r2SCAN predicts that Ti2InN (space group P63/mmc) has a compliances at 0 K (S11 + S12) of 4.27 1/TPa, a compliances at 0 K (S13) of -1.71 1/TPa and a compliances at 0 K (S33) of 5.25 1/TPa.
r²SCAN+rVV10 predicts that AgAlTe2 (space group I-42d) has a compliances at 0 K (S11 + S12) of 21.8 1/TPa, a compliances at 0 K (S13) of -15.3 1/TPa and a compliances at 0 K (S33) of 38.0 1/TPa.